Calculations on La₂Co₃Ni₇ (Pmma) with r2SCAN meta-GGA yield a magnetic moment per formula unit of 7.42 μB.
With r2SCAN meta-GGA, we obtain for ZnPH (Cc) a net magnetic moment of 0.00 μB per formula unit.
Calculations on BaZn₂O₃ (Immm) with r2SCAN meta-GGA yield a magnetic moment of 0.00 μB/formula unit.
Calculations on Eu₄I₅Br₃ (Pm) with r2SCAN+rVV10 yield a magnetic moment of 28.00 μB per formula unit.
With PBE+U, we obtain for LiLa4CoO8 (Cmmm) a net moment of 0.00 μB/formula unit.
Calculations on La₂Sc₂Sn₂O (I4/mmm) with r2SCAN meta-GGA yield a magnetic moment per formula unit of 1.84 μB.
With r2SCAN meta-GGA, we obtain for Gd₃Ni₃IrGa₂ (C2/m) (remark: the magnetic order is undecided) a total spin moment of 21.60 μB/formula unit.
Calculations on Hf₁₃C₈P₃S₃ (P3m1) with r2SCAN meta-GGA yield a total spin moment per formula unit of 0.00 μB.
With DFT (PBE), we obtain for CuHgSeBr (Pmma) a total magnetic moment per formula unit of 0.00 Bohr magnetons.
With r2SCAN0, we obtain for BaLu2O4 (Pnma) a magnetic moment of 0.00 μB per formula unit.
With HSEsol, we obtain for Fe₉Al₂Ga (C2/c) (remark: doubtful: the cells may be in different spin or electronic states, so their differences needn't come from the stated change; another spin order may be lower) a magnetic moment of 24.1 μB per formula unit.
Calculations on Fe₄CoNiIr₂ (R-3m) with r2SCAN meta-GGA yield a total magnetic moment per formula unit of 17.29 μB.